First-principles data

crystal; symmetry; functional; result
Ir₈Nb₂TaTi; R3m; r2SCAN meta-GGA; "cell volume (hexagonal axes, Z = 3) 580.0 Å³; volume per atom 16.11 Å³"
Ge₃Pt₄Zn₃; P2/m; PET-OMAD-S (machine-learned potential); cell volume V (10 atoms) 162.2 Å³
carbon (C); Fd3̄m; GGA-PBE; "unit-cell volume 45.60 Å³; number of atoms in the cell 8; volume per atom 5.700 Å³"
H₂LuO₂S₂Y; Pm; r2SCAN meta-GGA; "unit cell volume 120.5 Å³; number of formula units Z 1"
CuAgZn4In2Se8; Amm2; r2SCAN meta-GGA; "conventional cell volume 782.6 Å³; number of atoms in the cell 32; volume per atom 24.45 Å³"
MnSO4; Cmcm; r2SCAN+U; unit cell volume (24 atoms) 291.4 Å³
InTcZr₂; Fm3̄m; r2SCAN+rVV10; "cell volume 314.1 Å³; number of formula units Z 4; volume per atom 19.63 Å³"
D022 tantalum trialuminide; I4/mmm; r2SCAN meta-GGA; "cell volume 125.0 Å³; number of atoms in the cell 8"